{"formula": "orthorhombic Mo-Ir compound MoIr5", "sg": "Cmmm, #65", "xc": "r2SCAN+SOC", "electronic density of states near the Fermi level (within about 0.2 eV) [states/eV per atom]": 0.687}
{"formula": "tetragonal calcium manganese ruthenium germanide CaMnRuGe2", "sg": "I-4m2, #119", "case": "(100) slab, 8.0 Å film", "xc": "HSE06", "electronic density of states near the Fermi level (within about 0.2 eV) [states/eV per atom]": 0.322, "electron spin polarization in an energy window around EF [%]": -23.03, "maximum site-projected spin moment [Bohr magnetons]": 3.996}
{"formula": "Ba2CaNbS6", "sg": "C2/m", "case": "at 1 GPa", "xc": "optPBE-vdW", "electronic density of states near the Fermi level (within about 0.2 eV) [states/eV per atom]": 0.746}
{"formula": "tetragonal Y-Sc-Au-Cd compound YScAu2Cd2", "sg": "P4/mmm, #123", "case": "-1.5% biaxial strain in the (110) plane", "xc": "LDA", "electronic density of states near the Fermi level (within about 0.2 eV) [states/eV per atom]": 0.482}
{"formula": "fluorite-type PtSn2", "sg": "Fm-3m", "case": "+2.4% biaxial strain in the (110) plane, other dimensions held", "xc": "WC", "electronic density of states near the Fermi level (within about 0.2 eV) [states/eV per atom]": 0.385, "average vF [10⁵ m/s]": 8.623}
{"formula": "rhombohedral iron silicide Fe6Si", "sg": "R-3m, #166", "case": "no spin", "xc": "rSCAN", "electronic density of states near the Fermi level (within about 0.2 eV) [states/eV per atom]": 2.473}
{"formula": "Cu3AsS4", "sg": "P-43m", "case": "+3% uniaxial strain along [001]", "xc": "HSE06", "electronic density of states near the Fermi level (within about 0.2 eV) [states/eV per atom]": 0.099}
{"formula": "ZrHfCN", "sg": "I-4m2", "xc": "PBEsol", "electronic density of states near the Fermi level (within about 0.2 eV) [states/eV per atom]": 0.229, "Voigt–Reuss–Hill shear modulus [GPa]": 193.8, "Hill Young's modulus EH [GPa]": 465.6, "second-order elastic constant C11 [GPa]": 573.5, "second-order elastic constant C12 [GPa]": 108.8, "second-order elastic constant C13 [GPa]": 106.6}